DFT (PBEsol) predicts that BeO in No. 176 has a formation energy of -2.74 eV/atom. Experiment gives BeO (α, P63mc) a formation enthalpy of -145.4 kcal/mol (298 K).
r2SCAN meta-GGA gives CaAgSn2 in No. 63 a C_abs/V of a small sphere in water (400–700 nm) of 13 μm²/μm³ and a C_abs/V of a small sphere in water (700–1350 nm) of 5.9 μm²/μm³.